compound	symmetry	theory	result
cubic Au$_2$As	Fm$\bar{3}$m, No. 225	LDA	unit cell volume (12 atoms) 232.9 Å³
monoclinic TaInO$_4$	C2, No. 5	PBEsol	unit cell volume 581.5 Å³; number of formula units Z 8